hexagonal RbMgF<sub>3</sub> (P6<sub>3</sub>/mmc), Al<sub>Mg</sub>, site 4f at 1/3 2/3 0.65 by r2SCAN with HSE06 band edges (remark: further charges may be stable) → N<sub>unpaired</sub> (q = +1) 0.00, N<sub>unpaired</sub> (q = 0) 1
Rb<sub>2</sub>Li<sub>2</sub>SiO<sub>4</sub> (P-1), V<sub>Si</sub> by r2SCAN with HSE06 band edges (remark: further charges may be stable) → N<sub>unpaired</sub> (q = +2) 0.00, N<sub>unpaired</sub> (q = +1) 1, N<sub>unpaired</sub> (q = 0) 0.00, N<sub>unpaired</sub> (q = -1) 1, N<sub>unpaired</sub> (q = -2) 0.00, N<sub>unpaired</sub> (q = -3) 1
Bi<sub>2</sub>Mo<sub>3</sub>O<sub>12</sub> (P2<sub>1</sub>/c), F<sub>O</sub>, site 4e at 0.38 0.21 0.43 by r2SCAN with HSE06 band edges (remark: further charges may be stable) → N<sub>unpaired</sub> (q = +1) 0.00, N<sub>unpaired</sub> (q = 0) 1
AlN (P42/mnm), Ti on Al's site by r2SCAN with HSE06 band edges → N<sub>unpaired</sub> (q = +1) 0.00, N<sub>unpaired</sub> (q = 0) 1, N<sub>unpaired</sub> (q = -1) 2
MgHgSn<sub>2</sub>P<sub>4</sub> (I-4), V<sub>Mg</sub> by r2SCAN+rVV10 with HSE06 band edges (remark: further charges may be stable) → N<sub>unpaired</sub> (q = +2) 0.00, N<sub>unpaired</sub> (q = +1) 1, N<sub>unpaired</sub> (q = -2) 0.00
Mg<sub>2</sub>GaPN<sub>4</sub> (Pmn2<sub>1</sub>), V<sub>Mg</sub> by r2SCAN with HSE06 band edges → N<sub>unpaired</sub> (q = +4) 0.00, N<sub>unpaired</sub> (q = -1) 1, N<sub>unpaired</sub> (q = -2) 0.00
InAl<sub>3</sub>N<sub>4</sub> (Cm), N<sub>i</sub> by r2SCAN with HSE06 band edges → N<sub>unpaired</sub> (q = +2) 1, N<sub>unpaired</sub> (q = +1) 2, N<sub>unpaired</sub> (q = 0) 1, N<sub>unpaired</sub> (q = -1) 0.00
α-BeI2 (Ibam), Se on I's site by r2SCAN+rVV10 with HSE06 band edges → N<sub>unpaired</sub> (q = +1) 0.00, N<sub>unpaired</sub> (q = 0) 1, N<sub>unpaired</sub> (q = -1) 0.00
Ba<sub>4</sub>Ga<sub>2</sub>O<sub>7</sub> (P2<sub>1</sub>/c), La<sub>Ba</sub>, site 4e at 0.25 0.21 0.96 by r2SCAN with HSE06 band edges → N<sub>unpaired</sub> (q = +1) 0.00, N<sub>unpaired</sub> (q = 0) 1, N<sub>unpaired</sub> (q = -1) 0.00
CaTe<sub>2</sub>O<sub>5</sub> (P2<sub>1</sub>/c), Ca<sub>Te</sub>, site 4e at 0.35 0.14 0.49 by r2SCAN with HSE06 band edges (remark: further charges may be stable) → N<sub>unpaired</sub> (q = 0) 0.00, N<sub>unpaired</sub> (q = -1) 1, N<sub>unpaired</sub> (q = -2) 0.00
diamond cubic Si, Al<sub>Si</sub> by r2SCAN with HSE06 band edges → N<sub>unpaired</sub> (q = 0) 1, N<sub>unpaired</sub> (q = -1) 0.00
LaYZn2As2O2 (P4mm), As-site vacancy (V_As), 1a position with (x, y, z) = (0, 0, 0.46) by r2SCAN with HSE06 band edges → N<sub>unpaired</sub> (q = +1) 0.00, N<sub>unpaired</sub> (q = 0) 1, N<sub>unpaired</sub> (q = -1) 0.00, N<sub>unpaired</sub> (q = -2) 1, N<sub>unpaired</sub> (q = -3) 0.00
γ-WO<sub>3</sub>, Sb<sub>W</sub>, site 4e at 0.03 0.03 0.28 by r2SCAN with HSE06 band edges → N<sub>unpaired</sub> (q = +2) 1, N<sub>unpaired</sub> (q = +1) 0.00, N<sub>unpaired</sub> (q = -1) 0.00